DFT results

ScMg₃W₆Si₈ (space group No. 1) by DFT-r2SCAN → total magnetic moment 0.00 μB per formula unit
CaEu₅Zn₄Ga₂ (space group No. 139) by DFT-r2SCAN (remark: another spin order may be lower) → total magnetic moment 35.52 μB per formula unit
Mn₂CoCd (space group No. 216) by DFT-HSE06 (remark: not the ground state) → total magnetic moment 10.27 μB per formula unit
LiV₂O₅ (space group No. 31) by r2SCAN+U → total magnetic moment 0.00 μB per formula unit
Fe₂RhCo₂NiGa₂ (space group No. 115) by DFT-HSE06 (remark: another spin order may be lower) → total magnetic moment 11.00 μB per formula unit
NdNiAs (space group No. 194) by DFT-r2SCAN (remark: 4f moments left out) → total magnetic moment 0.00 μB per formula unit
Ca₁₄HgZnO₁₆ (space group No. 123) by DFT-HSE06 → total magnetic moment 0.00 μB per formula unit
Fe₉Ge (space group No. 12) by DFT-HSE06 → total magnetic moment 24.81 μB per formula unit